Simulation summary

Crystal; Symmetry; Functional; Result
ZnGaAl4; Cmcm; r2SCAN; "nearest-neighbour bond length d(Ga–Al) 2.66 Å; NN Al–Al separation 2.73 Å; nearest-neighbour bond length d(Zn–Al) 2.77 Å"
Ca2YMg5; I4/mmm, No. 139; r2SCAN; "NN Mg–Mg separation 3.21 Å; nearest-neighbour bond length d(Y–Mg) 3.21 Å; nearest-neighbour bond length d(Ca–Mg) 3.37 Å"
PbFCl-type lanthanum fluoride selenide; P4/nmm, No. 129; r2SCAN; "nearest-neighbour bond length d(La–F) 2.60 Å; nearest-neighbour bond length d(La–Se) 3.08 Å"
Pt3Ga2Sn; P21/m, No. 11; r2SCAN; "nearest-neighbour bond length d(Pt–Ga) 2.47 Å; nearest-neighbour bond length d(Pt–Sn) 2.65 Å"
TaPt3Al2; P4/mmm, No. 123; r2SCAN; "nearest-neighbour bond length d(Pt–Al) 2.65 Å; NN Ta–Ta separation 2.84 Å"
C19H24N4O3; P1, No. 1; r²SCAN+rVV10; "nearest-neighbour bond length d(H–N) 1.02 Å; nearest-neighbour bond length d(C–H) 1.08 Å; nearest-neighbour bond length d(C–O) 1.22 Å; nearest-neighbour bond length d(C–N) 1.33 Å; NN C–C separation 1.39 Å"
BaPbCr2O8; C2/m, No. 12; r2SCAN; "nearest-neighbour bond length d(Cr–O) 1.63 Å; nearest-neighbour bond length d(Pb–O) 2.50 Å; nearest-neighbour bond length d(Ba–O) 2.70 Å"
Sc6As3PS2; C2/m, No. 12; r2SCAN; "nearest-neighbour bond length d(Sc–P) 2.64 Å; nearest-neighbour bond length d(Sc–As) 2.67 Å; nearest-neighbour bond length d(Sc–S) 2.68 Å"
ScNi4Au; F-43m, No. 216; r2SCAN; "NN Ni–Ni separation 2.38 Å; nearest-neighbour bond length d(Ni–Au) 2.80 Å; nearest-neighbour bond length d(Sc–Ni) 2.81 Å"
BaMgTaN3; Cmcm, No. 63; r2SCAN; "nearest-neighbour bond length d(Ta–N) 1.90 Å; nearest-neighbour bond length d(Mg–N) 2.14 Å; nearest-neighbour bond length d(Ba–N) 2.87 Å"
Nb4S9Br8; I4mm, No. 107; r²SCAN+rVV10; "NN S–S separation 2.05 Å; nearest-neighbour bond length d(Nb–S) 2.47 Å; nearest-neighbour bond length d(Nb–Br) 2.49 Å"
UBr2Cl; Cmcm, No. 63; r²SCAN+rVV10; "nearest-neighbour bond length d(U–Cl) 2.77 Å; nearest-neighbour bond length d(U–Br) 3.04 Å"
CuPtPS2; Cmc21, No. 36; r2SCAN; "nearest-neighbour bond length d(P–S) 2.13 Å; nearest-neighbour bond length d(Cu–S) 2.23 Å; nearest-neighbour bond length d(Pt–P) 2.37 Å"
Hf2NiSi2; P4/mbm, No. 127; r2SCAN; "NN Si–Si separation 2.35 Å; nearest-neighbour bond length d(Ni–Si) 2.41 Å; nearest-neighbour bond length d(Hf–Si) 2.64 Å"
Tl2SmErS4; P2/m, No. 10; r²SCAN+rVV10; "nearest-neighbour bond length d(Er–S) 2.72 Å; nearest-neighbour bond length d(Sm–S) 2.79 Å; nearest-neighbour bond length d(Tl–S) 3.19 Å"
SrNiIrB2; I-4m2; r2SCAN; "nearest-neighbour bond length d(Ir–B) 2.07 Å; nearest-neighbour bond length d(Ni–B) 2.07 Å; nearest-neighbour bond length d(Sr–B) 3.17 Å"
In2Ti3Se6; P-1, No. 2; r2SCAN; "nearest-neighbour bond length d(Ti–Se) 2.54 Å; nearest-neighbour bond length d(In–Se) 3.10 Å"
NaV4O10; P-1; r²SCAN+U; "nearest-neighbour bond length d(V–O) 1.59 Å; nearest-neighbour bond length d(Na–O) 2.35 Å"
Rb2TlLaBr6; P21/c, No. 14; r²SCAN+rVV10; "nearest-neighbour bond length d(La–Br) 2.93 Å; nearest-neighbour bond length d(Tl–Br) 3.23 Å; nearest-neighbour bond length d(Rb–Br) 3.38 Å"
Zr2Ru12P7; P-6, No. 174; r2SCAN; "nearest-neighbour bond length d(Ru–P) 2.22 Å; nearest-neighbour bond length d(Zr–P) 2.90 Å"
lithium hexafluorogallate; C2/c, No. 15; r2SCAN; "nearest-neighbour bond length d(Li–F) 1.83 Å; nearest-neighbour bond length d(Ga–F) 1.87 Å"
Ti2IrAl3; P63/mmc, No. 194; r2SCAN; "nearest-neighbour bond length d(Ir–Al) 2.52 Å; nearest-neighbour bond length d(Ti–Al) 2.95 Å"
Fr2PuO4; I4/mmm, No. 139; r2SCAN; "nearest-neighbour bond length d(Pu–O) 1.87 Å; nearest-neighbour bond length d(Fr–O) 3.16 Å"
ZrTi2Ge; Cmcm, No. 63; r2SCAN; "nearest-neighbour bond length d(Ti–Ge) 2.62 Å; nearest-neighbour bond length d(Zr–Ge) 2.81 Å"
TaPt6Sn; P4/mmm, No. 123; r2SCAN; "NN Pt–Pt separation 2.76 Å; nearest-neighbour bond length d(Ta–Pt) 2.76 Å; nearest-neighbour bond length d(Pt–Sn) 2.82 Å"
LiTl2AgTe4; I-4, No. 82; r²SCAN+rVV10; "nearest-neighbour bond length d(Li–Te) 2.73 Å; nearest-neighbour bond length d(Ag–Te) 2.77 Å; nearest-neighbour bond length d(Tl–Te) 2.87 Å"
Mg2Pd5P2; P4/mmm; r2SCAN; "NN P–P separation 2.12 Å; nearest-neighbour bond length d(Pd–P) 2.33 Å; nearest-neighbour bond length d(Mg–Pd) 2.84 Å; NN Pd–Pd separation 2.84 Å"
potassium tetrafluoroscandate; C2/m, No. 12; r2SCAN; "nearest-neighbour bond length d(Sc–F) 1.95 Å; nearest-neighbour bond length d(K–F) 2.64 Å"
Ti2Ni9As; P4/mmm, No. 123; r2SCAN; "NN Ni–Ni separation 2.51 Å; nearest-neighbour bond length d(Ni–As) 2.52 Å; nearest-neighbour bond length d(Ti–Ni) 2.52 Å"
TlYBr4; C2/m, No. 12; r²SCAN+rVV10; "nearest-neighbour bond length d(Y–Br) 2.75 Å; nearest-neighbour bond length d(Tl–Br) 3.30 Å"
C20H10F10; P-1, No. 2; r²SCAN+rVV10; "nearest-neighbour bond length d(C–H) 1.08 Å; NN C–C separation 1.25 Å; nearest-neighbour bond length d(C–F) 1.33 Å"
millerite (nickel(II) sulfide); -; r2SCAN; nearest-neighbour bond length d(Ni–S) 2.26 Å